Computed values

r²SCAN run on hexagonal KZnBe3F9 (space group P-6c2, No. 188) (remark: signs depend on the cell's orientation) finished: Pockels coefficient (r22) = -0.41 pm/V
r²SCAN run on Al5P3Se3 (space group Pmm2) (remark: signs depend on the cell's orientation) finished: Pockels coefficient (r51) = 1.21 pm/V, Pockels coefficient (r23) = -1.14 pm/V, Pockels coefficient (r42) = -1.14 pm/V, Pockels coefficient (r13) = 0.95 pm/V, Pockels coefficient (r33) = 0.41 pm/V